Simulation summary

the lanthanum vanadium oxide La₅V₂O₁₂ [C2] was studied in r2SCAN+U, where its one-dimensional r.m.s. amplitude of vibration of lanthanum atoms at 298 K equals 0.071 Å, its one-dimensional r.m.s. amplitude of vibration of vanadium atoms at 298 K equals 0.074 Å and its one-dimensional r.m.s. amplitude of vibration of oxygen atoms at 298 K equals 0.089 Å. Within HSEsol, the (101̄0) heazlewoodite-type nickel subselenide surface (10.3 Å thin film) (remark: doubtful: it includes the strain energy of another functional's geometry) is found to have a γ_surf of 0.99 J m⁻².